Computed values

According to PBEsol, rock-salt CsF (space group Fm-3m) (at 3 GPa) (remark: doubtful) has an α$_{V}$/3 (300 K) of 18.40 10⁻⁶/K and an average Grüneisen parameter at 300 K of 1.370. As measured, CsF (B1, Fm-3m) at ambient pressure has a linear thermal expansion coefficient of 31.7 10⁻⁶/K (303 to 348 K). As measured, CsF (NaCl structure, Fm-3m) at ambient pressure has a Grüneisen parameter of 1.49 (298 K, thermal expansion data).